Computed values

Calculations on P21/c La2Si2O7(011) on P21/c LaTaO4(100) with r2SCAN+rVV10 with HSE06 band edges yield a valence offset (film less substrate) of -0.33 eV and a conduction offset (film less substrate) of 1.62 eV.
Calculations on Pnma SnS(100) on F-43m GaAs(111)A, fit 3 with r2SCAN+rVV10 with HSE06 band edges yield a valence offset (film less substrate) of -0.215 eV and a conduction offset (film less substrate) of -0.292 eV.
Calculations on Bi2OS2(001) (P4/nmm) with a ZnS(110) (F-43m) overlayer with r2SCAN+rVV10 with HSE06 band edges yield a valence offset (film less substrate) of -0.840 eV and a conduction offset (film less substrate) of 1.62 eV.
Calculations on MgWO4(11-1) (P2/c) with a HgCdTe2(100) (P-4m2) [zincblende (110)] overlayer, fit 4 with r2SCAN+rVV10 with HSE06 band edges yield a valence offset (film less substrate) of 3.73 eV and a conduction offset (film less substrate) of -0.649 eV.
With r2SCAN+rVV10 with HSE06 band edges, we obtain for YCuS2(100) (Pnma) with an AlGaAs2(001) (P-4m2) [zincblende (100)] overlayer a valence offset (film less substrate) of 1.10 eV and a conduction offset (film less substrate) of 0.201 eV.
Calculations on P63/m Ca5P3O12F(0001) on P63/mmc MoS2(0001) with r2SCAN+rVV10 with HSE06 band edges yield a valence offset (film less substrate) of -1.54 eV and a conduction offset (film less substrate) of 4.56 eV.
Calculations on SiO2(001) (I-42d) with a KI(100) (Fm-3m) overlayer with r2SCAN+rVV10 with HSE06 band edges yield a valence offset (film less substrate) of 3.07 eV and a conduction offset (film less substrate) of -0.0492 eV.
Calculations on InSb(111)A (F-43m) with a PbI2(0001) (P63mc) [4H polytype] overlayer with r2SCAN+rVV10 with HSE06 band edges yield a valence offset (film less substrate) of -2.48 eV and a conduction offset (film less substrate) of -0.366 eV.
With r2SCAN+rVV10 with HSE06 band edges, we obtain for ZrO2(110) (Pca21) with a LaAlO3(110) (Pm-3m) overlayer a valence offset (film less substrate) of 0.28 eV and a conduction offset (film less substrate) of -0.36 eV.
Calculations on Ba3P4(110) (Fdd2) with a ZnTe(100) (F-43m) overlayer with r2SCAN+rVV10 with HSE06 band edges yield a valence offset (film less substrate) of -0.10 eV and a conduction offset (film less substrate) of 0.87 eV.
Calculations on GaGeTe(0001) (R-3m) with a SrMg2As2(0001) (P-3m1) overlayer with r2SCAN+rVV10 with HSE06 band edges yield a valence offset (film less substrate) of 0.20 eV and a conduction offset (film less substrate) of 1.25 eV.
Calculations on Cmc21 Si2N2O(110) on R-3m B6O(0001) with r2SCAN+rVV10 with HSE06 band edges yield a valence offset (film less substrate) of -0.64 eV and a conduction offset (film less substrate) of 3.21 eV.